Calculated properties

Ni2CuZn3 (space group P4/mmm), (001) surface, ending in Cu over Zn; r2SCAN meta-GGA; work function 4.5 eV
Ca₃Al₂Si₂ (calcium aluminum silicide) (space group C2/m); r2SCAN meta-GGA; lattice constant a 6.109 Å; lattice constant b 18.46 Å; lattice constant c 4.082 Å
CdCaSi₂N₄ (space group I4̄); DFT (PBEsol); lowest optical phonon at the zone centre (negative if imaginary) 136.7 cm⁻¹; mean electronic relative permittivity 5.571; long-wavelength refractive index (mean over directions) 2.360; birefringence (extraordinary less ordinary index) -0.053
Ag3NbTe2Se2 (space group Cmm2), at 300 K; r2SCAN+rVV10; lattice thermal conductivity 2.0 W/(m K); isotopically pure lattice thermal conductivity 2.0 W/(m K); lattice thermal conductivity in 100 nm grains 1.1 W/(m K); lattice thermal diffusivity 1.5 mm²/s; isochoric heat capacity 1.32 MJ/(m³ K); heat capacity weighted anharmonic linewidth percent of frequency 2.7
Mg-Zr-Rh compound Mg₃ZrRh₄ (space group P4/mmm); DFT (PBEsol); bulk modulus 143 GPa
Y₆Si₂SbTe₃ (space group C2/m); r2SCAN+rVV10; absorption of a small sphere in water (400 to 700 nm) 14 μm²/μm³; absorption of a small sphere in water (700 to 1350 nm) 4.1 μm²/μm³
Bi₃MnS₆ (bismuth manganese sulfide) (space group P2₁/m); r2SCAN shifted to the HSE06 gap; calculated onset above band gap 0.22 eV; onset of direct absorption at 10 per μm 1.55 eV; direct absorption at 589 nm 9.7 per μm; efficiency of an ideal solar cell 0.5 μm thick by direct absorption 25.8 %
Sc2CrMnCSi2 (space group Cm), Cm order with 100% unlike pairs; DFT (PBEsol); density of states within about 0.4 eV of the Fermi level 0.605 states/eV per atom; spin polarisation near the Fermi level 3.63 %; largest spin moment on one atom 0.469 μB
Cu₅Ge (copper germanide) (space group R32); r2SCAN meta-GGA; mean ε2 of the transitions between bands from 800 to 2500 nm 60.4; mean absorption of a small sphere in water from 700 to 1350 nm 2.5 μm² per μm³; mean absorption of a small sphere in water from 400 to 700 nm 19.8 μm² per μm³
film of Re on Si (111); r2SCAN with HSE06 band edges; electron barrier 0.55 eV; hole barrier 0.56 eV [experiment: Re on Si: Schottky barrier for electrons = 0.75 eV (lightly doped n-type, diode saturation current)]
Mg₂GeS₃ (space group P2₁/c); HSE06+D3; volume 18 Å³/atom
Ca₂Zn₂P₃ (calcium zinc phosphide) (space group C2/m); GW (G0W0@r2SCAN); calculated least direct gap 1.24 eV; quasiparticle weight at valence top 0.76; quasiparticle weight at conduction bottom 0.78; calculated band gap with spin-orbit coupling 1.18 eV; calculated least direct gap with spin-orbit coupling 1.24 eV
TiV3O8 (space group Cc); r2SCAN+U; electron effective mass 3.80 m_e
Co–Fe–B glass (40 at.% Co, 26 at.% Fe and 34 at.% B); r2SCAN meta-GGA (remark: a learned potential made the glass); harmonic heat capacity (500 K) 0.549 J/(g K); harmonic heat capacity (600 K) 0.563 J/(g K)
CoSO4 (space group P3121); HSE06 hybrid DFT; calculated band gap 5.2 eV
amorphous Si–C–N–O (24 at.% Si, 52 at.% C, 14 at.% N and 10 at.% O, density 2.413 g/cm³); r2SCAN+rVV10 (remark: a learned potential made the glass; this method failed its lab check; its conductivities tend to be low); Allen-Feldman thermal conductivity (100 K) 0.414 W/(m K); Allen-Feldman thermal conductivity (150 K) 0.670 W/(m K); Allen-Feldman thermal conductivity (200 K) 0.874 W/(m K); Allen-Feldman thermal conductivity (250 K) 1.03 W/(m K); Allen-Feldman thermal conductivity (400 K) 1.31 W/(m K); Allen-Feldman thermal conductivity (500 K) 1.41 W/(m K)
Er-Fe-Al compound ErFe₄Al₈ (space group I4/mmm), (100)-oriented surface, top layer ErAl₄, then Al; r2SCAN meta-GGA; work function 4.3 eV
Fe-Ni compound FeNi (space group I4₁/amd); r2SCAN meta-GGA; reflectance (450 nm) 58 %; reflectance (550 nm) 65 %; reflectance (633 nm) 64 %; reflectance (650 nm) 63 %
high-temperature clinoenstatite (MgSiO3) (space group C2/c), Li on Mg's site, site 4e at 0 0.74 0.25, in the growth that favours it most; r2SCAN with HSE06 band edges (remark: further charges may be stable); formation energy with Fermi level at valence band top (charge 0) 1.20 eV; formation energy with Fermi level at valence band top (charge -1) 3.18 eV
CoSiP₂ (space group C2); MACE-MPA-0 (machine-learned potential); volume 16 Å³/atom
Mg-Rh-Zn compound MgRh₂Zn₃ (space group P2₁/m); r2SCAN meta-GGA; permittivity at 633 nm (ε1) -5.1; permittivity at 633 nm (ε2) 20
HgCs₂IBr₃ (space group Immm); optB88-vdW; hole mass (harmonic mean over directions) 0.435 m_e
SiH3Br (space group Cmc21), at 4 GPa; evGW+BSE; binding energy of the lowest direct exciton 0.679 eV; energy of the lowest bright exciton 7.004 eV; refractive index at 589 nm with excitons 1.887
CoInTiS₃ (cobalt indium titanium sulfide) (space group P2₁/m), 300 K; r2SCAN+rVV10; lattice thermal conductivity (a) 0.60 W/(m K); lattice thermal conductivity (b) 2.7 W/(m K); lattice thermal conductivity (c) 0.73 W/(m K)